DFT results

film of Pt (111) (Fm-3m) on CaUO4 (01-12) (R-3m) by r2SCAN+rVV10 with HSE06 band edges (remark: this method failed a lab check: a barrier's change between two metals on one substrate) → electron barrier height 0.652 eV, hole barrier height 2.93 eV
PdSe2I6 in P-1, (1-21) surface by r2SCAN+rVV10 → specific surface energy 0.20 J/m2
Cu2BeSiTe4(102) surface in I-42m, outermost layer Cu2BeSiTe4, subsurface Cu2BeSiTe4 by r2SCAN+rVV10 → mean in-plane tensile surface stress 0.9 N/m
Mg2ScTaO6 in R3, evaluated at temperature T = 600 K by r²SCAN → phonon thermal conductivity (κph) 4.1 W m⁻¹ K⁻¹, kL (no isotope scattering) 4.1 W m⁻¹ K⁻¹, lattice thermal conductivity at a crystallite size of 100 nm 3.1 W m⁻¹ K⁻¹, lattice thermal diffusivity 1.2 mm²/s, constant-volume heat capacity 3.48 MJ/(m³ K), specific-heat-weighted anharmonic phonon linewidth in percent of frequency 3.6
BaSbP in P21/m by r2SCAN+rVV10 → electronic DOS at the Fermi energy 0.31 per eV per atom
Li3Ti3Ir3SnSi2 in Imm2, +2.25% (100) biaxial strain by LDA (VWN) → calculated bandgap energy 0.86 eV
Be2CdHgS4 in I-4 by PBEsol → lowest ω_opt(Γ) (< 0 if imaginary) 57.58 cm^-1, direction-averaged optical dielectric constant 6.717, long-wavelength index of refraction (isotropic average) 2.592
melt-quenched amorphous Si0.52Al0.28Ge0.2O1.86 by r2SCAN+rVV10 (remark: a learned potential made the glass; this method failed its lab check; its conductivities tend to be low) → Allen-Feldman thermal conductivity at 100 K 0.419 W m⁻¹ K⁻¹, Allen-Feldman thermal conductivity at 150 K 0.569 W m⁻¹ K⁻¹, Allen-Feldman thermal conductivity at 200 K 0.670 W m⁻¹ K⁻¹, Allen-Feldman thermal conductivity at 250 K 0.742 W m⁻¹ K⁻¹, Allen-Feldman thermal conductivity at 400 K 0.867 W m⁻¹ K⁻¹, Allen-Feldman thermal conductivity at 500 K 0.912 W m⁻¹ K⁻¹